Simulation summary

Formula  Space group  Theory  Result
MnFePdGa  F-43m  BLYP  conventional cell volume (Z = 4) 223.3 Å³
YZrB4  P6/mmm  DFT (r2SCAN)  conventional cell volume (6 atoms) 66.84 Å³
TiSn3O8  Immm  rigid-ion Morse (force field)  conventional cell volume (Z = 2) 278.2 Å³
Al3Cu  I4/mmm  PET-OMat-S (machine-learned potential)  conventional cell volume (8 atoms) 120.6 Å³
RbAlO2  Fd-3m  r2SCAN+rVV10  conventional cell volume 512.3 Å³; number of atoms in the cell 32
tiemannite (HgSe)  -  RPBE  conventional cell volume 247.1 Å³; number of formula units Z 4
LiHgSnSb2  P-4m2  PET-OMat-S (machine-learned potential)  conventional cell volume (5 atoms) 158.3 Å³
Sr4CaZn  P4/mmm  DFT-PBEsol  conventional cell volume (6 atoms) 249.6 Å³